DFT results

formula  symmetry  theory  remark  result
Mn₂GaAlPb₂  #99  DFT-LDA  doubtful: the result may owe much to the strain of another method's geometry; another spin order may be lower  magnetic moment 5.52 μB/formula unit
MoNi₆Si  #225  r2SCAN meta-GGA  -  net magnetic moment 1.75 μB/formula unit
RbGdAgTe₃  #63  r2SCAN+rVV10  -  magnetic moment 6.72 μB/formula unit
HfMoTiO₆  #44  DFT (PBE)  another spin order may be lower  net moment 2.00 μB/formula unit
K₃PaU₂S₆  #12  r2SCAN+rVV10  -  net moment per formula unit 0.00 μB
Cs₆OI₂  #128  DFT (PBE)  -  magnetic moment per formula unit 0.00 μB
La₆CNI₃  #5  r2SCAN+rVV10  -  magnetic moment per formula unit 0.00 μB
Ti₃Ge₃Sb₂As  #129  r2SCAN meta-GGA  -  total spin moment 0.00 μB per formula unit
MnNi₃Al₂  #123  LAK  other calculations of this phase find no net moment  net moment per formula unit 5.20 μB
ThGeOTe₂  #166  r2SCAN+rVV10  -  total magnetic moment per formula unit 0.00 μB
MgFeGe  #189  DFT (PBEsol)  another spin order may be lower  net magnetic moment 1.84 μB per formula unit
Li₄ICl₃  #121  r2SCANh  -  total magnetic moment 0.00 μB per formula unit
Mg2TeSe  R3m  r2SCAN meta-GGA  -  net magnetic moment 0.00 μB per formula unit
K₂InH₂(BH₄)  #11  r2SCAN meta-GGA  -  total spin moment 0.00 μB/formula unit
ZnSiP₂ (zinc silicon phosphide)  #33  HSE06 hybrid DFT  -  total magnetic moment 0.00 μB/formula unit
Li₂NiGeO₄  #31  r2SCAN+U  -  magnetic moment per formula unit 0.00 μB
Sc₁₇Ir₆VO₃₆  #1  r2SCAN meta-GGA  the magnetic order is undecided  net magnetic moment 2.00 μB per formula unit
CsAu₂As  #227  r2SCAN meta-GGA  -  net moment 0.00 μB/formula unit
ThMnGeO  #129  r2SCAN+rVV10  -  net magnetic moment 0.00 μB per formula unit
BeZnP4  P41  r2SCANh  -  total magnetic moment per formula unit 0.00 μB
V2IrAl  F-43m  r2SCAN meta-GGA  -  total magnetic moment 1.99 μB/formula unit
FeAsO₄ (ferric arsenate)  #109  BLYP+U  other calculations of this phase find no net moment  total magnetic moment 5.00 μB per formula unit
CdZr(AsO₄)₂  #119  r2SCAN+rVV10  -  magnetic moment 0.00 μB per formula unit
HfZrCoSi₂  #119  r2SCAN meta-GGA  another spin order may be lower  net moment 1.51 μB/formula unit
NbMnP  Pnma  LDA (VWN)  other calculations of this phase find no net moment  net moment 0.85 μB/formula unit
Sr10FeRu4O20  I4/m  r2SCAN+U  -  total magnetic moment 14.0 μB per formula unit
BaCaPt  F-43m  DFT (PBE)  -  total magnetic moment 0.00 μB per formula unit
Co₈Au₂Zn₃  #217  DFT (PBE)  another spin order may be lower  total spin moment 12.66 μB/formula unit
CsRbVF₇  #59  r2SCAN meta-GGA  -  magnetic moment 0.00 μB per formula unit
MnCoNi₆  #123  SCAN  -  total magnetic moment per formula unit 9.91 μB
RbTlTe₂  #140  HSEsol  -  magnetic moment per formula unit 0.00 μB
Sc2TaPt5  P4/mmm  DFT (PBE)  -  magnetic moment 0.00 μB/formula unit